RaPa2O6 [P4/mmm] / r2SCAN / density: 7.83 g/cm³ / energy above competing phases: -7 meV/atom / cohesive energy: 7.14 eV/atom
HfIrPt2 [#123] / r2SCAN / density: 20.04 g/cm³ / energy above competing phases: 23 meV/atom / cohesive energy: 7.24 eV/atom / states at Fermi level: 0.64 per eV per atom
LuTlH3 [#221] / r2SCAN / density: 9.35 g/cm³ / cohesive energy: 2.06 eV/atom / states at Fermi level: 0.427 per eV per atom
Cs2AgBiCl6 double perovskite [#225] / r2SCAN+rVV10 / density: 4.29 g/cm³ / energy above competing phases: -18 meV/atom / cohesive energy: 3.16 eV/atom
KCuZrS3 [#63] / r2SCAN / density: 3.71 g/cm³ / cohesive energy: 4.71 eV/atom
MgSO4·4H2O [P1] / r2SCAN+rVV10 / density: 2.10 g/cm³ / energy above competing phases: 16 meV/atom / cohesive energy: 4.02 eV/atom; vs measured: MgSO4(H2O)4 (leonhardtite, P21/c): density = 2.0071 g/cm³ (298 K, X-ray diffraction)
BeAl4B2O10 [#2] / r2SCAN / density: 3.75 g/cm³ / energy above competing phases: 71 meV/atom / cohesive energy: 6.47 eV/atom
Al4N3As [#160] / PBEsol / density: 3.592 g/cm³ / mean distance to the nearest neighbour: 1.960 Å / lattice constant a: 3.048 Å / lattice constant c: 38.77 Å / mean distance from the N site to its 4 nearest neighbours: 1.880 Å
K11Na10Cl21 [#44] / r2SCAN+rVV10 / density: 2.11 g/cm³ / cohesive energy: 3.35 eV/atom
Ta3SBr7 [#8] / r2SCAN+rVV10 / density: 6.85 g/cm³ / energy above competing phases: -29 meV/atom / cohesive energy: 4.59 eV/atom
PdPtBr4 [C2/c] / r2SCAN+rVV10 / density: 6.76 g/cm³ / energy above competing phases: 0 meV/atom / cohesive energy: 3.10 eV/atom
Re2Ni2BeSi [#63] / r2SCAN / density: 13.10 g/cm³ / cohesive energy: 5.86 eV/atom / states at Fermi level: 0.60 per eV per atom
Cr7Se9Br3 [#1] / r2SCAN / density: 5.15 g/cm³ / cohesive energy: 3.55 eV/atom
KMo3Se3 [#176] / HSE06 / density: 5.64 g/cm³
Sc2ReC2 [#12] / r2SCAN+rVV10 / density: 7.21 g/cm³ / energy above competing phases: 61 meV/atom / cohesive energy: 6.93 eV/atom / states at Fermi level: 0.38 per eV per atom
K2SnF6 [#225] / r2SCAN / density: 3.484 g/cm³ / mean distance to the nearest neighbour: 2.197 Å / lattice constant a: 8.400 Å / mean distance from the Sn site to its 6 nearest neighbours: 1.975 Å
Ti2Ni5Pt [Cmcm] / PBEsol / density: 10.16 g/cm³ / states at Fermi level: 0.16 per eV per atom
HfRhPt [#129] / r2SCAN / density: 15.76 g/cm³ / cohesive energy: 6.66 eV/atom / states at Fermi level: 0.57 per eV per atom
baddeleyite-type TiO2 [P21/c] / r2SCAN+rVV10 / density: 4.61 g/cm³ / energy above competing phases: 26 meV/atom / cohesive energy: 6.89 eV/atom; vs measured: density = 4.72 g/cm³ (akaogiite); TiO2 (phase not stated): cohesive energy = 436 kcal/mol (298 K)
Ba2EuBiO6 [#148] / r2SCAN+rVV10 / density: 7.55 g/cm³ / energy above competing phases: -96 meV/atom / cohesive energy: 5.21 eV/atom
KCrVF6 [#216] / r2SCAN+U / density: 3.36 g/cm³
ZnPt(CN)2 [#15] / r2SCAN / density: 4.83 g/cm³ / energy above competing phases: 293 meV/atom / cohesive energy: 5.25 eV/atom
TaNbO4Br2 [#11] / r2SCAN+rVV10 / density: 6.03 g/cm³ / energy above competing phases: 5 meV/atom / cohesive energy: 6.13 eV/atom
PtCdIn [R-3m] / PBE / density: 10.39 g/cm³ / energy above competing phases: 31 meV/atom / cohesive energy: 3.23 eV/atom / states at Fermi level: 0.42 per eV per atom